According to rev-vdW-DF2, Pb<sub>2</sub>HfSnO<sub>6</sub> [I4mm] has a cell volume V (20 atoms) of 285.1 Å³.
According to r²SCAN, Ti<sub>4</sub>MnIr<sub>3</sub> [I4/mmm] has a cell volume V (16 atoms) of 230.7 Å³.